{"compound": "Ag2Ge3", "space_group": "No. 194", "method": "r²SCAN", "remark": "doubtful: it relaxed to a cell whose proportions differ from the given one's by over 8%", "unit cell volume [Å³]": 201.6, "number of formula units Z": 2, "volume per atom [Å³]": 20.16}
{"compound": "CdTiN2", "space_group": "Pna21", "method": "r²SCAN", "unit cell volume (Z = 4) [Å³]": 224.3}